{"compound": "MnHfTiO6", "space_group": "P4_2nm, #102", "method": "r2SCAN+U and HSE06", "remark": "signs depend on the cell's orientation", "piezoelectric tensor component e15 [C/m²]": -0.10, "piezoelectric tensor component e31 [C/m²]": -0.06, "piezoelectric tensor component e33 [C/m²]": -0.22}
{"compound": "Gd5Y11O24", "space_group": "P1, #1", "method": "r2SCAN and HSE06", "remark": "signs depend on the cell's orientation", "piezoelectric tensor component e31 [C/m²]": 0.00, "piezoelectric tensor component e32 [C/m²]": 0.00, "piezoelectric tensor component e33 [C/m²]": 0.00, "piezoelectric tensor component e34 [C/m²]": -0.01, "piezoelectric tensor component e35 [C/m²]": 0.00, "piezoelectric tensor component e36 [C/m²]": 0.00}
{"compound": "Ba3P4", "space_group": "Fdd2", "method": "r2SCAN+rVV10 and r2SCAN", "remark": "signs depend on the cell's orientation", "piezoelectric tensor component e15 [C/m²]": -0.03, "piezoelectric tensor component e24 [C/m²]": 0.00, "piezoelectric tensor component e31 [C/m²]": 0.15, "piezoelectric tensor component e32 [C/m²]": 0.07, "piezoelectric tensor component e33 [C/m²]": 0.17}
{"compound": "LiMgAlF6", "space_group": "P321, #150", "method": "r²SCAN", "remark": "signs depend on the cell's orientation", "piezoelectric tensor component e11 [C/m²]": 0.02, "piezoelectric tensor component e14 [C/m²]": -0.12}